Simulation summary

Crystal & Space group & Method & Volume of the conventional unit cell (hexagonal axes) [Å³] & Number of formula units Z \\
\hline
intermetallic Ni6CoCu2In6 & R-3 & PBEsol & 694.0 & 3 \\